First-principles data

Compound & Symmetry & Theory & Result \\
\hline
monoclinic W$_{2}$Mo$_{2}$Se$_{3}$Te$_{5}$ & Pm & PBE+D3(BJ) & volume of the conventional unit cell 276.2 Å³; number of atoms in the cell 12 \\
triclinic La$_{3}$Bi$_{5}$O$_{12}$ & P1 & r2SCAN+U & unit cell volume (Z = 2) 732.8 Å³; volume per atom 18.32 Å³ \\
monoclinic Rb$_{2}$KPOS$_{3}$ & Cm & r²SCAN & cell volume V 427.5 Å³; number of atoms in the cell 16 \\
tetragonal YZrBi & I4/mmm & r²SCAN & volume of the conventional unit cell (12 atoms) 319.2 Å³; volume per atom 26.60 Å³ \\
rhombohedral KNi$_{2}$AlO$_{6}$ & R$\bar{3}$ & r2SCAN+U & unit cell volume (hexagonal axes, Z = 3) 388.5 Å³ \\
triclinic Ba$_{4}$IrO$_{7}$ & P$\bar{1}$ & r²SCAN & volume of the unit cell (Z = 2) 436.3 Å³ \\
zinc-blende SiGe & - & rSCAN & cell volume 171.2 Å³; number of formula units Z 4; volume per atom 21.40 Å³ \\
orthorhombic ZrTiZn$_{4}$ & Pmmm & r²SCAN & unit cell volume 96.06 Å³; number of formula units Z 1 \\